Zr2W2C3 [Imm2, no. 44]
functional: DFT (PBEsol)
cell volume V: 177.0 Å³
number of formula units Z: 2

Li2Si [R-3m, no. 166]
functional: r2SCAN+rVV10
cell volume V (hexagonal axes, 18 atoms): 299.9 Å³

La2Hf2O7 pyrochlore
functional: r2SCANh
cell volume V (88 atoms): 1245 Å³

NaCl-type SnTe
functional: DFT (r2SCAN)
cell volume V: 259.2 Å³
number of formula units Z: 4

SrAs2P [C2/m, no. 12]
functional: r2SCAN+rVV10
cell volume V (Z = 4): 384.0 Å³

Ba2TiCuN [P4/mmm, no. 123]
functional: vdW-DF-cx
cell volume V (Z = 1): 127.6 Å³

TaPtAl [Cmcm]
functional: hybrid DFT (HSE06)
cell volume V (24 atoms): 371.3 Å³

TiRu2RhAl2 [Cmmm, no. 65]
functional: hybrid DFT (HSE06)
cell volume V (Z = 2): 161.8 Å³

Y3Rh8Bi [R3m, no. 160]
functional: DFT (r2SCAN)
cell volume V (hexagonal axes): 633.2 Å³
number of formula units Z: 3
volume per atom: 17.59 Å³

InB3P2Sb2 [P3m1]
functional: DFT (PBEsol)
cell volume V: 142.2 Å³
number of atoms in the cell: 8

PdB [P1]
functional: DFT (r2SCAN)
cell volume V (78 atoms): 886.9 Å³
volume per atom: 11.37 Å³

alpha-alane (AlH3)
functional: DFT (PBEsol)
cell volume V (hexagonal axes, 24 atoms): 189.0 Å³

inverse perovskite Sc3InC
functional: DFT (PBE)
cell volume V: 94.38 Å³
number of formula units Z: 1
volume per atom: 18.88 Å³

GaAlN2 [P3m1, no. 156]
functional: PET-OMAD-S (machine-learned potential)
cell volume V: 87.43 Å³
number of atoms in the cell: 8

RuSe2 [P-3m1]
functional: DFT-LDA
cell volume V: 55.03 Å³
number of atoms in the cell: 3
volume per atom: 18.34 Å³

Mg2Cd4S4TeSe [Cm, no. 8]
functional: MACE-MPA-0 (machine-learned potential)
cell volume V (Z = 2): 661.3 Å³
volume per atom: 27.55 Å³